First-principles data

When ordered RbHg0.5Cd0.5Sb [P-6m2] is calculated with HSE06, the computed electronic band gap is 0.0 eV. We ran r²SCAN+rVV10 on Rb2AcPaTe4 [P2/m] and found that its net magnetization is 0.0 μB/atom. When Cu3VTe3S [R3m] is calculated with r²SCAN + SOC (remark: The undoped crystal's own electrons and holes change the coefficient by 10 μV/K or more up to 10¹⁸ per cm³ at 600 K and up to 10¹⁹ at 900 K, and the second set's often at heavier doping and lower temperature too. Those values hang on the gap, and on giving electrons and holes the same relaxation time. r2SCAN usually makes a gap too narrow. HSE06 gives these bands a gap of 0.99 eV), the S_a (undoped, 300 K) is 625 uV/K, the S_a (undoped, 600 K) is 345 uV/K, the S_a (undoped, 900 K) is 246 uV/K, the Seebeck coefficient S_c of the undoped material at 300 K is 471 uV/K, the Seebeck coefficient S_c of the undoped material at 600 K is 296 uV/K and the Seebeck coefficient S_c of the undoped material at 900 K is 260 uV/K. When a PdAs2(100)/LaOF(100) junction is calculated with r²SCAN+rVV10, the shortest interatomic distance across the interface is 1.79 Å and the interface dipole is 2.16 eV. When ordered CaMg0.8Zn0.2 [P4/mmm] is calculated with r2SCAN, the 11 component of the elastic stiffness tensor in Voigt notation is 40.0 GPa, the 12 component of the elastic stiffness tensor in Voigt notation is 19.4 GPa, the 13 component of the elastic stiffness tensor in Voigt notation is 24.6 GPa, the 33 component of the elastic stiffness tensor in Voigt notation is 34.2 GPa, the 44 component of the elastic stiffness tensor in Voigt notation is 30.3 GPa and the 66 component of the elastic stiffness tensor in Voigt notation is 24.3 GPa. We ran r²SCAN+U+rVV10 on Mo2O5 [Pmmn] and found that its electron effective mass m_n* (density of states) is 2.4 mₑ, its conduction band effective density of states N_c at 300 K is 9.6e+19 per cm³, its energy difference from the first conduction band to the next with the same spin is 0.01 eV, its m_h is 3.0 mₑ, its valence-band density-of-states effective mass is 3.7 mₑ and its N_V (300 K) is 1.8e+20 per cm³. When Ba3LaWAs5 [P-1] is calculated with r2SCAN, the computed E_g^dir is 0.67 eV. When Sr8AgIn2 [C2/m] is calculated with r2SCAN, the compression modulus is 19 GPa. When Ni on the Zr site in Zr3SiO8 [I-42m] (site 4d at 0 0.5 0.25) is calculated with r²SCAN with HSE06 band edges, the zero-phonon energy for electron capture at a centre of charge -1 is 3.59 eV, the lattice reorganization energy λ (e⁻ capture, initial q = -1) is 0.93 eV, the average phonon energy for electron capture in charge state -1 is 63 meV, the lower bound on the Huang–Rhys factor S for electron capture in charge state -1 is 14.9 and the emission peak energy for radiative electron capture in charge state -1 is 2.66 eV. We ran r²SCAN + SOC on holes in α-GaPO4 [P3121] (remark: The holes are so heavy that they may hop rather than move in bands, which the calculation assumes) and found that its Seebeck coefficient S at T = 900 K and doping concentration 1e+18 cm⁻³ is 895 uV/K, its Seebeck coefficient S at T = 900 K and doping concentration 1e+19 cm⁻³ is 697 uV/K, its Seebeck coefficient S at T = 900 K and doping concentration 1e+20 cm⁻³ is 498 uV/K and its Seebeck coefficient S at T = 900 K and doping concentration 1e+21 cm⁻³ is 300 uV/K. We ran r2SCAN on DyMn6Sn6 [P6/mmm] and found that its mean Bader effective charge Q_B of Dy is 1.47 e, its mean Bader effective charge Q_B of Mn is 0.27 e and its mean Bader effective charge Q_B of Sn is -0.51 e. We ran r²SCAN+rVV10 on ScHf3Te8 [R-3m] and found that its free-carrier plasma energy without interband screening is 2.57 eV, its minimum unscreened plasma energy over polarizations is 1.73 eV, its lowest bulk plasmon energy is 16.98 eV, its Q_LSP (−ε′/ε″) at 633 nm is 0.04, its α_s (opaque sample) is 61 % and its fraction of daylight transmitted by a 10-nm-thick film is 48 %.